r²SCAN+rVV10 with HSE06 band edges gives a Pd (111)/BaWO4 (101) stack an electron barrier of 3.10 eV.
r²SCAN with HSE06 band edges predicts that YRh2 on GaSb(001) (remark: this method failed its lab check) has an electron barrier of 0.12 eV and a hole barrier of 0.42 eV.